Simulation summary

With GGA-PBEsol, we obtain for triclinic In5SnBiSb2Te (space group P1) a cell volume (10 atoms) of 357.7 Å³.
With GGA-PBEsol, we obtain for CsCl-type HfPt a volume of the conventional unit cell of 35.78 Å³, a number of atoms in the cell of 2 and a volume per atom of 17.89 Å³.
Calculations on AgZnBSe3 (space group P21) with r²SCAN+rVV10 yield a unit cell volume (72 atoms) of 1452 Å³ and a volume per atom of 20.16 Å³.
Calculations on Sr2VO4F (space group P21/c) with r²SCAN yield a volume of the unit cell (Z = 4) of 513.6 Å³.
With r²SCAN, we obtain for rhombohedral Ag3AuTe2 (space group R32) a unit cell volume (hexagonal axes) of 458.5 Å³ and a number of formula units Z of 3.
Calculations on half-Heusler NbCoSb (space group F-43m) with PET-OMAD-S (machine-learned potential) yield a volume of the conventional unit cell of 205.7 Å³, a number of formula units Z of 4 and a volume per atom of 17.14 Å³.
Calculations on monoclinic In2Ga2P3Sb (space group Cm) with r²SCAN yield a cell volume V of 401.8 Å³ and a number of formula units Z of 2.
Calculations on monoclinic TaNi4Ga (space group C2/m) with PET-OMat-S (machine-learned potential) yield a cell volume V of 149.4 Å³ and a number of formula units Z of 2.
With GGA-PBEsol, we obtain for tetragonal Ca2MgZnN (space group P4/mmm) a unit cell volume (5 atoms) of 99.82 Å³.
With r²SCAN, we obtain for bixbyite V2O3 a conventional cell volume of 819.2 Å³, a number of atoms in the cell of 80 and a volume per atom of 10.24 Å³.
Calculations on orthorhombic Ga2AlN2P (space group Imm2) with GGA-PBEsol yield a unit cell volume of 164.2 Å³, a number of formula units Z of 2 and a volume per atom of 13.68 Å³.
Calculations on tetragonal YNbO4 (space group I41/amd) with r²SCAN+D3(BJ)-ATM yield a volume of the unit cell (24 atoms) of 347.8 Å³.
With GGA-PBEsol, we obtain for monoclinic BaIn2Te2Se2 (space group C2) a unit-cell volume of 465.6 Å³ and a number of formula units Z of 2.
With GGA-PBEsol, we obtain for Sr2AuP (space group Fm-3m) a unit cell volume (Z = 4) of 406.1 Å³.
Calculations on tetragonal Li5CoSeO2 (space group P4/mmm) with GGA-PBEsol yield a cell volume V (9 atoms) of 116.9 Å³.
Calculations on tetragonal Zr3Cu5 (space group I4/mmm) with r²SCAN yield a volume of the conventional unit cell of 252.8 Å³ and a number of formula units Z of 2.
With HSE, we obtain for hexagonal Hf4N2AsSb (space group P-6m2) a unit cell volume (Z = 1) of 127.7 Å³.
Calculations on fluorite CdF2 (space group Fm-3m) with PBE+D3 yield a cell volume (Z = 4) of 163.2 Å³.
Calculations on trigonal In2AlAs3 (space group P3m1) with PET-MAD-S 1.6 (machine-learned potential) yield a cell volume V (6 atoms) of 159.0 Å³.
With PET-OMat-S (machine-learned potential), we obtain for Lu2Ni3Si5 (space group Ibam) a unit cell volume of 584.4 Å³, a number of formula units Z of 4 and a volume per atom of 14.61 Å³.
Calculations on tetragonal ZrIr2Cu (space group P4/mmm) with r²SCAN yield a unit-cell volume (Z = 1) of 60.33 Å³.
Calculations on LiSiBO4 (space group Pc) with r²SCAN yield a cell volume V (14 atoms) of 131.9 Å³.
With LDA, we obtain for hexagonal NbMnAl (space group P63/mmc) a cell volume of 84.94 Å³ and a number of formula units Z of 2.
Calculations on AgSbP2Se6 (space group P21) with r²SCAN+rVV10 yield a unit cell volume (Z = 2) of 491.2 Å³.
With WC, we obtain for TiWInC (space group P63mc) a unit-cell volume (8 atoms) of 114.8 Å³ and a volume per atom of 14.35 Å³.
Calculations on cubic La3AlO6 (space group Ia-3) with HSE yield a volume of the unit cell of 1240 Å³ and a number of formula units Z of 8.
With GGA-PBEsol, we obtain for rhombohedral Sr2PtZn3 (space group R-3m) a volume of the conventional unit cell (hexagonal axes) of 367.2 Å³ and a number of atoms in the cell of 18.
Calculations on LiAu2I3 (space group C2/m) with r²SCAN+rVV10 yield a unit cell volume (Z = 4) of 786.0 Å³.
Calculations on tetragonal In4GaAs5 (space group I-4) with GGA-PBEsol yield a unit cell volume of 540.7 Å³ and a number of formula units Z of 2.
With GGA-PBEsol, we obtain for alpha-PbO2-type TiO2 a unit cell volume (Z = 4) of 121.8 Å³.
Calculations on tetragonal FeGa3 (space group P42/mnm) with HSEsol yield a cell volume V (16 atoms) of 240.3 Å³ and a volume per atom of 15.02 Å³.
Calculations on ilmenite CdTiO3 with GGA-PBE yield a unit cell volume (hexagonal axes, 30 atoms) of 367.7 Å³.